First-principles data

DFT (r2SCAN) predicts that orthorhombic Mg<sub>5</sub>Rh<sub>6</sub>W (space group Immm) has a W–Rh nearest-neighbor distance of 2.58 Å and a Mg–Rh nearest-neighbor distance of 2.63 Å.

r²SCAN+rVV10 predicts that monoclinic Ba<sub>2</sub>PbS<sub>6</sub>U (space group C2/m) has a Ba 5p electron count per atom (filled states) of 6.0, a Ba 5p-band center vs. VBM (occupied states) of -12.60 eV, a Pb 6s electron count per atom (filled states) of 1.9, a Pb 6s-band center vs. VBM (occupied states) of -6.73 eV, a Pb 6p electron count per atom (filled states) of 1.6 and a U 6d electron count per atom (filled states) of 3.0.

DFT (r2SCAN) gives trigonal Ga<sub>2</sub>MgRh<sub>2</sub>Sr (space group P-3m1) a density of states at the Fermi level of 0.35 per eV per atom.

DFT (r2SCAN) predicts that Ti2IrPd (space group Fm-3m) has a bare plasma frequency ω<sub>pl</sub> of 4.73 eV, a root-mean-square Fermi velocity of 3.89 ×10⁵ m/s and a λ × ρ<sub>0</sub> of 8.84 ×10⁻¹⁶ Ω m².

DFT (r2SCAN) predicts that anti-bixbyite Be<sub>3</sub>N<sub>2</sub> has a principal EFG component V<sub>zz</sub> at the Be site of 0.27 ×10²¹ V/m², an asymmetry parameter η of the Be EFG tensor of 0.97, a modulus of the beryllium nuclear quadrupole coupling e²Qq/h of 0.352 MHz and a highest ν<sub>NQR</sub>(Be) of 0.201 MHz.

optB88-vdW gives a W atom occupying a Cr lattice site (6-fold site) in η-carbide CCr<sub>3</sub>Nb<sub>3</sub> (site fraction 1/12) (remark: doubtful: the average over energy may be far from the value at the Fermi level itself, and can even change the other way) a D(E) averaged from about 0.4 eV below to about 0.4 eV above E<sub>F</sub> of 0.860 states/eV per atom.

DFT (r2SCAN) predicts that CaBi2F11 (space group Ibam) has a bare plasma frequency ω<sub>pl</sub> of 1.57 eV, a root-mean-square Fermi velocity of 2.60 ×10⁵ m/s, a λ × ρ<sub>0</sub> of 55.8 ×10⁻¹⁶ Ω m², a min. plasma freq. of 0.54 eV, a max. plasma freq. of 1.97 eV and a resistivity–mean free path product along the best axis of 36.6 ×10⁻¹⁶ Ω m².

DFT (r2SCAN) gives rhombohedral B<sub>2</sub>GaO<sub>6</sub>Sr (space group R-3) (-0.5% equibiaxial strain in (0001)) a lowest q = 0 optical phonon frequency ν<sub>opt</sub> (minus sign if imaginary) of 125.1 cm-1.